Calculated properties

r²SCAN run on orthorhombic Ca2 Pt1 Si3 (space group Fmmm) finished: elastic constant (C11) = 212 GPa, elastic constant (C12) = 31.0 GPa, elastic constant (C13) = 75.2 GPa, elastic constant (C22) = 99.1 GPa, elastic constant (C23) = 31.9 GPa, elastic constant (C33) = 212 GPa
LDA run on trigonal Mn1 Te4 Ti1 (space group P-3m1) finished: lowest optical phonon at the zone centre (negative if imaginary) = 29.23 cm⁻¹
r²SCAN+rVV10 run on TaO2(100)/NbSi2(0001) finished: work of separation = 2.14 J/m², shortest distance across = 1.75 Å, contact potential = 1.15 eV
r²SCAN run on triclinic Ba2 H18 Mg7 (space group P-1) finished: hole mass (at 6° from [111]) = 1.3 m_e, hole mass (at 16° from [10−1]) = 1.6 m_e, hole mass (at 16° from b) = 2.2 m_e
HSE06 run on cubic Co3 Ir1 Sb4 Ti4 (space group P-43m) finished: calculated band gap = 1.1 eV
r²SCAN run on orthorhombic Ge1 La4 Pd1 (space group Pmmn) finished: width of hyperbolic range = 0.00 eV, mean interband ε2 from 800 to 2500 nm = 45
r²SCAN run on tetragonal Be1 C1 N2 (space group I-42d), substitutional Sb impurity at the Be site, site fraction 1/12 finished: substitution energy = 5.8 eV
r²SCAN+rVV10 run on Fm-3m HfN(100) on R-3m SrCN2(01-12) finished: shortest distance across = 2.25 Å, interface dipole = 0.96 eV